Simulation summary

In7NP6 (#44), +2.4% shear deformation between [010] and [001] / PBEsol / average nearest-neighbor distance 2.434 Å / shortest In–neighbor distance in the first coordination shell 2.185 Å / longest In–neighbour distance in the first coordination sphere 2.580 Å
AsGa2N (#160), (11-20) facet, thickness t = 3.6 Å / PBE / average nearest-neighbor distance 2.011 Å / film thickness measured between the outermost atomic centers 2.865 Å / shortest interatomic distance 1.873 Å
Ir3Rh (#139), (100) facet, thickness t = 5.7 Å / PBEsol / average nearest-neighbor distance 2.632 Å / film thickness measured between the outermost atomic centers 3.700 Å / shortest interatomic distance 2.617 Å
Br2NiPd5, two-dimensional crystal / PBEsol / average nearest-neighbor distance 2.639 Å / thickness between the outermost atoms 7.215 Å / a 3.872 Å / mean Ni-site bond distance (CN = 12) 2.685 Å
AgCd (#221), at the lattice parameters of MgAg / PBEsol / average nearest-neighbor distance 2.842 Å / mean Cd-site bond distance (CN = 8) 2.842 Å
BrGa2P, two-dimensional crystal / PBEsol / average nearest-neighbor distance 2.441 Å / thickness between the outermost atoms 8.729 Å / a 3.593 Å / cell length b 4.898 Å / mean radius of the first coordination shell around the gallium site 2.502 Å
AuBr (gold monobromide) (#138), two-dimensional crystal, 3L / r2SCAN+D3(BJ) (remark: doubtful) / average nearest-neighbor distance 2.475 Å / thickness between the outermost atoms 16.51 Å / mean interlayer d-spacing 6.258 Å
Al3PSb2 (#44), at the lattice parameters of Ga3PSb2 / PBEsol / average nearest-neighbor distance 2.456 Å / mean Al-site bond distance (CN = 4) 2.552 Å
NbC (niobium monocarbide) (#194), at the lattice parameters of NbN / PBEsol / average nearest-neighbor distance 2.193 Å / mean C-site bond distance (CN = 6) 2.193 Å
AlGa3P4 (#121), at the lattice parameters of Ga3AlAs4 / PBEsol / average nearest-neighbor distance 2.454 Å / mean P-site bond distance (CN = 4) 2.455 Å